Simulation summary

BaLa2PdO5 [No. 127] | SevenNet-0 (machine-learned potential) | elastic tensor component C44: 36.66 GPa | polycrystalline Poisson's ratio ν (Hill average): 0.325 | longitudinal sound speed in the polycrystalline material: 4.886 km s⁻¹ | S-wave velocity of the polycrystalline material: 2.487 km s⁻¹ | Debye temperature from elastic constants: 329.5 K
TiV2Cu [P4mm] | PET-OMat-S (machine-learned potential) | elastic tensor component C44: 39.15 GPa | polycrystalline Poisson's ratio ν (Hill average): 0.364 | longitudinal sound speed in the polycrystalline material: 5.487 km s⁻¹ | S-wave velocity of the polycrystalline material: 2.540 km s⁻¹ | Debye temperature from elastic constants: 353.5 K